Task: estimate the r²SCAN with HSE06 band edges result for Si on N's site in AlN [F-43m] (remark: further charges may be stable).
Answer: zero-phonon line energy E_ZPL for capture of a hole by the defect with charge -1 3.25 eV

Q: What does GGA-PBEsol give for the (010) surface of Mg2CdZnO4 [Cm] (5.0 Å film)?
A: The surface EA is 3.85 eV.

Q: What does r²SCAN give for TcFe3Al2 [Cmmm, #65]?
A: The ρ is 6.79 g/cm³, the E_hull (compound itself excluded from the hull) is 130 meV per atom, the atomisation energy per atom is 4.73 eV per atom and the density of states at the Fermi energy is 0.62 per eV per atom.

Task: estimate the r²SCAN+rVV10 result for Mg3Si(BO3)2(CO3)2 [C2].
Answer: average volume per atom 9.0 Å³ per atom